ZnGa2GeO6 (P-3m1)
functional: PET-MAD-S 1.6+D3(BJ) (machine-learned potential)
volume of the conventional unit cell (10 atoms): 111.0 Å³

hcp Al (P63/mmc)
functional: PET-MAD-S 1.6 (machine-learned potential)
unit-cell volume: 32.02 Å³
number of atoms in the cell: 2

rock salt NiO
functional: PBE+U
conventional cell volume (Z = 4): 76.80 Å³

Ag-Al compound AgAl5 (P-62m)
functional: r2SCAN+SOC
unit-cell volume (6 atoms): 98.49 Å³

SnZr3S2Se6 (Pm)
functional: PBE+D3(BJ)
unit-cell volume (Z = 1): 290.1 Å³

potassium iron oxide KFe3O5 (R32)
functional: r2SCAN
unit-cell volume (hexagonal axes): 623.7 Å³
number of formula units Z: 6
volume per atom: 11.55 Å³

Eu2PtCuAl4 (Amm2)
functional: r2SCAN
unit-cell volume: 328.4 Å³
number of atoms in the cell: 16
volume per atom: 20.52 Å³

1T-TaS2 (P-3m1)
functional: r2SCAN+D3(BJ)
cell volume V: 58.03 Å³
number of atoms in the cell: 3

Sc-Hf-Zr compound ScHf5Zr2 (Fmm2)
functional: r2SCAN
unit cell volume: 728.6 Å³
number of formula units Z: 4

B2 YMg (Pm-3m)
functional: r2SCAN+D3
unit cell volume (Z = 1): 54.40 Å³

Ti-Ni compound Ti3Ni5 (P4/mmm)
functional: r2SCAN
unit-cell volume (8 atoms): 99.60 Å³

zirconium vanadium nitride Zr3V3N4 (R32)
functional: optB88-vdW
unit-cell volume (hexagonal axes, Z = 3): 364.2 Å³